DFT results

monoclinic Ag1 Ca1 Ge1 [C2/m, No. 12] by r2SCAN -> cell volume (12 atoms) 260.3 Å³
monoclinic Fe1 Ge2 O8 V2 [P2₁/c, No. 14] by PBE+U -> cell volume (26 atoms) 313.8 Å³, volume per atom 12.07 Å³
4H-SiC [P63mc] by PET-OMAD-S (machine-learned potential) -> cell volume (Z = 4) 82.82 Å³
orthorhombic Hf1 Ni1 Si3 Ti1 [Amm2, No. 38] by PBEsol -> cell volume (12 atoms) 175.0 Å³
triclinic ferrous pyrophosphate [P1̄, No. 2] by r²SCAN+U -> cell volume 123.3 Å³, number of atoms in the cell 11
Ti2MnPt2CuAl2 [P-4m2] by MACE-MPA-0 (machine-learned potential) -> cell volume 113.6 Å³, number of formula units Z 1
cubic Cs1 N12 Rb1 W4 [F4̄3m, No. 216] by LDA -> cell volume 1170 Å³, number of formula units Z 4, volume per atom 16.25 Å³
MnP-type platinum monogermanide [Pnma, No. 62] by PBEsol -> cell volume 129.3 Å³, number of formula units Z 4
rutile niobium dioxide by AM05 -> cell volume 71.66 Å³, number of formula units Z 2, volume per atom 11.94 Å³
tetragonal Co1 Fe2 Ni1 [P4/mmm, No. 123] by PBEsol -> cell volume (4 atoms) 43.91 Å³, volume per atom 10.98 Å³
KSnP [P63/mmc] by PBEsol -> cell volume 183.3 Å³, number of formula units Z 2
CoCrVO5 [C2/c] by PBE+U -> cell volume (32 atoms) 391.0 Å³
tetragonal Ga2 Tl1 [I4/mmm, No. 139] by SevenNet-l3i5 (machine-learned potential) -> cell volume (Z = 2) 141.5 Å³
trigonal Cd1 Si2 Sr1 Zn2 [P3̄m1, No. 164] by optB86b-vdW -> cell volume 122.4 Å³, number of atoms in the cell 6
triclinic La1 Mo2 N6 Y1 [P1, No. 1] by r2SCAN -> cell volume (Z = 3) 494.4 Å³
monoclinic Fe2 Mn2 Ni1 Pd1 [P2/m, No. 10] by HSE06 -> cell volume 84.90 Å³, number of atoms in the cell 6, volume per atom 14.15 Å³
monoclinic Pd1 Pt1 Ru6 Si4 [Pm, No. 6] by r2SCAN -> cell volume 160.2 Å³, number of formula units Z 1
orthorhombic Co1 Mn1 Ni6 [Pmm2, No. 25] by MEAM (force field) -> cell volume 89.37 Å³, number of atoms in the cell 8
Ti4C2GeSn [P-6m2] by r²SCAN+rVV10 -> cell volume 111.8 Å³, number of formula units Z 1
τ7-Fe₂Al₃Si₃ by r2SCAN -> cell volume 831.4 Å³, number of atoms in the cell 64
tetragonal Ba2 Co1 Cu2 O2 Se2 [I4/mmm, No. 139] by PBEsol -> cell volume (18 atoms) 315.4 Å³
tetragonal Cu1 Fe2 Zr3 [P4/mmm, No. 123] by LDA -> cell volume 91.77 Å³, number of atoms in the cell 6, volume per atom 15.30 Å³
tetragonal Co2 Ni1 Rh1 [I4̄, No. 82] by r2SCAN -> cell volume (Z = 8) 373.4 Å³
SbO2(OH)·H2O [Pc] by r²SCAN+D4 -> cell volume 140.8 Å³, number of formula units Z 2
orthorhombic Al4 Mo5 N12 Re1 [Amm2, No. 38] by PBEsol -> cell volume (Z = 2) 421.5 Å³
orthorhombic Li1 O3 Ru1 [Pmmm, No. 47] by MACE-MPA-0 (machine-learned potential) -> cell volume (Z = 1) 58.91 Å³
tetragonal Ga1 In2 Sb3 [I4̄m2, No. 119] by PBE -> cell volume 412.0 Å³, number of formula units Z 2
monoclinic tellurium [C2, No. 5] by PBE+D3 -> cell volume 202.3 Å³, number of atoms in the cell 6
orthorhombic B1 O3 Sb1 [Pbcm, No. 57] by r²SCAN+rVV10 -> cell volume 266.2 Å³, number of atoms in the cell 20, volume per atom 13.31 Å³
monoclinic As3 N5 [C2/c, No. 15] by PBEsol -> cell volume (32 atoms) 494.0 Å³
triclinic Br1 Cl1 N1 [P1̄, No. 2] by PET-OMat-S+D3(BJ) (machine-learned potential) -> cell volume 167.3 Å³, number of formula units Z 2
monoclinic I4 O3 Tl2 [Cm, No. 8] by r²SCAN+rVV10 -> cell volume (Z = 2) 520.6 Å³